DFT results

Calculations on NbCrPt6 (P4/mmm) with DFT (PBEsol) yield a net moment per formula unit of 3.47 μB.

With DFT (r2SCAN), we obtain for Ba2ZnS3 (Cmc21, orthorhombic) a net moment per formula unit of 0.00 μB.

Calculations on Ag2Cd5SnO8 (I4/mmm) with DFT (r2SCAN) yield a net moment per formula unit of 0.00 μB.

With DFT (r2SCAN), we obtain for MgFeRhPd (F-43m, cubic) a net moment per formula unit of 4.2 μB.

Calculations on Na2Pt2CuAg (C2/m) with DFT (r2SCAN) yield a net moment per formula unit of 0.00 μB.

Calculations on La2Co5Zn5 (Pmmm, orthorhombic) with DFT (r2SCAN) yield a net moment per formula unit of 0.00 μB.

With DFT (r2SCAN), we obtain for Sr2Hg3Pb (P3m1) a net moment per formula unit of 0.00 μB.

Calculations on LiAuTe (F-43m) with DFT (r2SCAN) yield a net moment per formula unit of 0.00 μB.

With DFT (r2SCAN), we obtain for IrAlSi6 (R-3m, rhombohedral) a net moment per formula unit of 0.00 μB.

Calculations on manganese disulphide (MnS2) (P-3m1, trigonal) with rVV10 (remark: other calculations of this phase find no net moment) yield a net moment per formula unit of 2.92 μB.

Calculations on BaYb2NiO5 (Immm, orthorhombic) with PBEsol+SOC (remark: doubtful: the run may have ended in a false, metastable or unconverged electronic or spin state; 4f moments left out; other calculations of this phase find no net moment) yield a net moment per formula unit of 1.27 μB.

With DFT (r2SCAN), we obtain for Hf6GaSb2 (P-62m, hexagonal) a net moment per formula unit of 0.00 μB.